Calculated properties

TaNbGaC (space group Pm); r²SCAN; cell volume V 114.4 Å³; number of atoms in the cell 8; volume per atom 14.29 Å³
KBaAs (space group F-43m); HSE06; cell volume V (12 atoms) 476.5 Å³
AgSbTe (space group Pnma); r²SCAN; cell volume V (12 atoms) 400.0 Å³
BaAl2 (space group Fd-3m); LDA; cell volume V 576.3 Å³; number of atoms in the cell 24
AgAlGeS4 (space group I-4); PBEsol; cell volume V 298.3 Å³; number of formula units Z 2; volume per atom 21.31 Å³
AlGaNAs (space group R3m); PET-OMat-S (machine-learned potential); cell volume V (hexagonal axes) 229.9 Å³; number of formula units Z 3
BaP2 (space group I4_1/amd); r²SCAN; cell volume V 300.4 Å³; number of formula units Z 4
Hf4NiGe (space group I422); r²SCAN; cell volume V (Z = 2) 221.8 Å³; volume per atom 18.48 Å³